r²SCAN gives Sr<sub>3</sub>Au<sub>4</sub>Al<sub>4</sub> (No. 217) a real part of the dielectric function at 633 nm of -6.0 and an ε″(633 nm) of 18. r²SCAN predicts that NbV<sub>5</sub>C<sub>3</sub> (No. 12) has a real part of the dielectric function at 633 nm of 3.0 and an ε″(633 nm) of 22.